Computed values

According to HSE06 hybrid DFT, In2UCl6 (space group P21/c) has a computed direct gap Eg^dir of 3.00 eV.
At the r²SCAN+U+rVV10 level, MoBr2Cl (space group Pmmn) shows a mean atoms-in-molecules (AIM) charge on Mo of 1.58 e, a mean atoms-in-molecules (AIM) charge on Br of -0.50 e and a mean atoms-in-molecules (AIM) charge on Cl of -0.58 e.
At the r2SCAN meta-GGA level, Sc3Zr2TaN6 (space group C2/m) shows a 3d-projected local density of states at the Fermi level per eV per scandium atom of 0.26, a 4d-projected local density of states at the Fermi level per eV per zirconium atom of 0.46, a 5d-projected local density of states at the Fermi level per eV per tantalum atom of 0.86 and a 2p-projected local density of states at the Fermi level per eV per nitrogen atom of 0.10.
According to HSE06 hybrid DFT, a Mg substitutional on La in LaGaOS2 (space group Pbcm) has an E(-1/+1) - E_VBM of 0.89 eV and an E_CBM - E(-1/+1) of 2.15 eV.
At the r2SCAN meta-GGA level, Ni2B (space group I4/mcm) shows a C_abs/V of a small sphere in water (400–700 nm) of 15 μm²/μm³ and a C_abs/V of a small sphere in water (700–1350 nm) of 5.9 μm²/μm³.
At the r²SCAN+rVV10 level, the (11-2) La6SiP2Se3 surface (space group C2/m) (La6SiP2Se3 termination above La6SiP2Se3) shows an E_surf of 0.78 J/m2.
According to r2SCAN meta-GGA, PtCuZn2 (space group I4/mmm) has a mean atoms-in-molecules (AIM) charge on Pt of -1.02 e, a mean atoms-in-molecules (AIM) charge on Cu of 0.14 e and a mean atoms-in-molecules (AIM) charge on Zn of 0.44 e.
According to r²SCAN shifted to the HSE06 gap, BaMg2F7 (space group Cmmm) has a static refractive index n(0) of 1.81, an electronic contribution to the dielectric constant of 3.27, a refractive index at a wavelength of 589 nm of 2.13, a birefringence in the long-wavelength limit of 0.509, a birefringence value (Δn) at λ = 589 nm of 1.632 and a direct absorption edge (α = 1 μm⁻¹) of 1.85 eV.
According to r²SCAN+rVV10 shifted to the HSE06 gap, AgP15 (space group P-1) has a computed absorption onset relative to the band gap of 0.33 eV, a direct absorption edge (α = 10 μm⁻¹) of 2.36 eV, an optical absorption coefficient for vertical transitions at a wavelength of 589 nm of 8.1 per μm and a photovoltaic efficiency limit of a 0.5 μm film from direct optical transitions of 19.4 %.
At the BLYP level, CsNbB2O6 (space group Pmn2_1) shows an E_form of -2.67 eV per atom.
According to r2SCAN meta-GGA, ZrTiMoPt (space group F-43m) has a L* (CIELAB colour) of 80, a CIELAB a* (+ red, − green) of 0.00, a CIE b* of -7 and a colour coordinate C* (CIELAB) of 7.
According to r2SCAN meta-GGA, In3GaAs3Sb (space group Pm) (-1.5% [001] uniaxial strain) (remark: doubtful: differences from other cells or methods may come from unequal k-meshes, smearings or other settings) has a lowest optical-branch frequency at the BZ center (negative for an imaginary mode) of 35.85 cm^-1.
At the r²SCAN+rVV10 level, massicot (lead monoxide) (300 K) shows a size of cubic forces relative to harmonic forces in per cent for classical thermal motion of 19, a percent 4-phonon contribution to τ⁻¹ of heat-carrying phonons of 12 and a wave-like tunneling share of κL in percent of 7.
According to r2SCAN meta-GGA, Tm6Ni2Sn (space group Immm) has a mean atoms-in-molecules (AIM) charge on Tm of 1.01 e, a mean atoms-in-molecules (AIM) charge on Ni of -1.97 e and a mean atoms-in-molecules (AIM) charge on Sn of -2.15 e.
According to r²SCAN+rVV10, C7H10F6O3 (space group P2_1) has an electron effective mass mn* (density of states) of 1.5 m_e, an electron effective density of states (Nc) at 300 K of 4.7e+19 cm^-3, an energy separation to the next conduction band of 0.29 eV, a mh* of 6.9 m_e, a hole density-of-states effective mass of 7.5 m_e and an effective density of states for holes at T = 300 K of 5.1e+20 cm^-3.
At the r2SCAN meta-GGA level, Nb3Ta deposited on amorphous SiO2 (remark: a learned potential made the glass) shows an effective work function of 3.895 eV and a workfunction of the detached gate metal of 3.839 eV.
At the r²SCAN+rVV10 level, monolayer WSSe (Se side down) on Pb(100) shows an energy per unit area to separate the interface into unrelaxed slabs of 0.343 J/m2, a sheet-to-surface distance of 3.47 Å, a work function Φ of the contact of 3.94 eV and a vacuum level shift on adding the 2D layer of 0.844 eV.
According to r2SCAN meta-GGA, Zn4GeSe5 (space group I4) has an E_form of -0.51 eV per atom.
According to r2SCAN meta-GGA, HfTi2Pd4Sb4 (space group I-42m) has a peak electromechanical coupling k² of the shear thickness mode of 0.1 %, a highest e31,f under substrate clamping of 0.10 C/m² and a maximum harvesting FOM (e31,f)²/(ε_0ε_r) of 0.05 GPa.
At the HSE06+MBD-FI (on r²SCAN+rVV10's structures) level, GaSiSbSe (space group R3m) (scheme: MBD-FI, parts: layers) shows an exfoliation energy E_exf from HSE06 with the MBD-FI dispersion correction of 12.4 meV/Å².
According to r2SCAN meta-GGA, TiMoGaC (space group P-6m2) has a 3d-projected local density of states at the Fermi level per eV per titanium atom of 0.75, a 4d-projected local density of states at the Fermi level per eV per molybdenum atom of 0.77, a 4s-projected local density of states at the Fermi level per eV per gallium atom of 0.017, a 4p-projected local density of states at the Fermi level per eV per gallium atom of 0.23 and a 2p-projected local density of states at the Fermi level per eV per carbon atom of 0.077.
According to BEEF-vdW, the (110) InMnI3 surface (space group C2/m) (8.5-Å-thick slab) (remark: not the ground state) has a largest local magnetic moment (spin contribution) of 4.290 μ_B.
According to HSE06 hybrid DFT, Ga2SnGeO7 (space group Cm) has a computed VBM–CBM gap of 3.86 eV.
At the r2SCAN meta-GGA level, ScIrGa3 (space group Pm-3m) shows a free-carrier plasma energy without interband screening of 3.01 eV, a lowest plasmon excitation energy of 16.88 eV, a solar absorptance αs (opaque) of 47 %, a T_lum (film thickness 10 nm) of 24 % and an average interband dielectric loss factor ε″ over the 800–2500 nm band of 34.
At the r²SCAN+U level, potassium monoferrite (KFeO2) (space group Pbca) shows a computed VBM–CBM gap of 3.64 eV.
According to r²SCAN+U, at the ground state's structure, Ba2SiSe4 (space group P2_1/m) has a predicted Ce³⁺ 5d level position below the host CBM of 0.95 eV.
According to r²SCAN with HSE06 band edges, Zn vacancy in ZnSiAsP (space group Cc) (in the growth that favours it most) (remark: further charges may be stable) has a defect formation energy E^f for a mid-gap Fermi level of 1.50 eV.
At the r²SCAN+SOC level, hole transport in 4H-germanium (remark: The undoped crystal's own electrons and holes change the coefficient by 10 μV/K or more up to 10¹⁸ per cm³ at 300 K, up to 10¹⁹ at 600 K and up to 10²⁰ at 900 K, and the second set's often at heavier doping and lower temperature too. Those values, of which some even have their sign reversed, hang on the gap, and on giving electrons and holes the same relaxation time. r2SCAN usually makes a gap too narrow) shows a Seebeck coefficient at 600 K and a carrier concentration of 1e+18 cm⁻³ of -115 μV K⁻¹, a Seebeck coefficient at 600 K and a carrier concentration of 1e+19 cm⁻³ of 208 μV K⁻¹ and a Seebeck coefficient at 600 K and a carrier concentration of 1e+20 cm⁻³ of 129 μV K⁻¹.
According to r²SCAN+U+rVV10, CrI2Br (space group C2/m) has a hole mass mh along the layers of 1.3 m_e, a hole density-of-states effective mass of 1.1 m_e, an effective density of states for holes at T = 300 K of 2.7e+19 cm^-3, an energy separation to the next valence band of the same spin of 0.48 eV and an energy separation between the spin-up and spin-down valence-band maxima of 0.15 eV.
According to HSE06+SOC, electron transport in FeSi-type PtAl has a Seebeck coefficient at 300 K and a carrier concentration of 1e+18 cm⁻³ of 17 μV K⁻¹, a Seebeck coefficient at 300 K and a carrier concentration of 1e+19 cm⁻³ of 17 μV K⁻¹, a Seebeck coefficient at 300 K and a carrier concentration of 1e+20 cm⁻³ of 15 μV K⁻¹ and a Seebeck coefficient at 300 K and a carrier concentration of 1e+21 cm⁻³ of 1 μV K⁻¹.
At the SevenNet-l3i5 (machine-learned potential) level, TiCuGeSi (space group P4/nmm) shows a lowest optical-branch frequency at the BZ center (negative for an imaginary mode) of 92.41 cm^-1.
According to r²SCAN+rVV10, BaSrBiF2 (space group I4mm) has a magnitude of e²qQ/h at the Sr site of 7.44 MHz, a Sr NQR frequency ν_NQR (highest line) of 1.24 MHz, an electric field gradient Vzz at Bi of -73.8 ×10²¹ V/m², a η of the EFG at Bi of 0.00, a magnitude of e²qQ/h at the Bi site of 753 MHz and a Bi NQR frequency ν_NQR (highest line) of 126 MHz.